TaC contact on 6H-SiC(0001) | r²SCAN with HSE06 band edges (remark: this method failed its lab check) | n-type barrier height 0.03 eV | p-type barrier height 2.88 eV
TiCoSn in Pnma | r²SCAN + spin-orbit coupling | Ti orbital moment for magnetization along the b axis -0.003 Bohr magnetons | Co orbital moment for magnetization along the b axis 0.062 Bohr magnetons
SrFeAuP in P4/nmm | r²SCAN (remark: metallic, and in good metals electrons carry most of the heat) | ratio of bulk to shear moduli (K/G) 2.06 | speed of longitudinal sound waves 3.92 km s⁻¹ | sound velocity v$_T$ (shear mode) 2.13 km s⁻¹ | Debye-averaged speed of sound 2.38 km s⁻¹ | Debye temperature (Θ$_D$) 258 K | minimum lattice thermal conductivity 0.61 W/(m K)
BaBe₂ZnB₂O₆F₂ in P-3, no. 147 | PET-OMat-S (machine-learned potential) | atomic volume 11 A^3/atom
BaAgAlF$_6$ in P312, free holes | r²SCAN + spin-orbit coupling (remark: The holes are so heavy that they may hop rather than move in bands, which the calculation assumes) | absolute Seebeck coefficient S(T = 600 K) at doping level N = 1e+18 cm⁻³ 858 uV/K | absolute Seebeck coefficient S(T = 600 K) at doping level N = 1e+19 cm⁻³ 659 uV/K | absolute Seebeck coefficient S(T = 600 K) at doping level N = 1e+20 cm⁻³ 460 uV/K | absolute Seebeck coefficient S(T = 600 K) at doping level N = 1e+21 cm⁻³ 261 uV/K
melt-quenched amorphous Fe$_{0.62}$Co$_{0.27}$Ta$_{0.11}$ | r²SCAN (remark: a learned potential made the glass) | mass density (ρ) 9.461 g cm⁻³ | average coordination number 12.685 | avg. bond length 2.611 angstrom | ΔE$_{form}$ 0.083 eV atom⁻¹
chalcopyrite CdSiAs$_2$ in I$\bar{4}$2d, Co replacing Cd (Co$_\text{Cd}$) | r²SCAN with HSE06 band edges | emission linewidth at 300 K for hole capture by the -1 charge state 0.23 eV
Fe5Co6Al in Immm | r²SCAN | formation energy per atom -0.3 eV atom⁻¹
YNiHg in Cmcm | r²SCAN | elongation of the Wulff polyhedron 1.06 | ECS flatness 1.06 | surface area fraction of the dominant form on the equilibrium crystal shape 42 % | weighted surface energy of the Wulff shape 1.06 J/m2 | formation energy of a 5-nanometer particle -0.299 eV atom⁻¹ | degree of sphericity of the equilibrium crystal habit 0.92
Hg$_2$NpO$_4$ in P$\bar{1}$ | r²SCAN+rVV10 | exfoliation energy (E$_{exf}$) 37.8 meV Å⁻²
Ag$_2$HgSiSeTe$_3$ in Cm | r²SCAN | compression modulus 35 GPa
Mo$_6$FeNi$_3$N$_2$ in P2$_1$ | r²SCAN | first-neighbor distance r(Mo–N) 2.08 angstrom | first-neighbor distance r(Fe–Ni) 2.45 angstrom | nearest-neighbour Ni–Ni distance 2.47 angstrom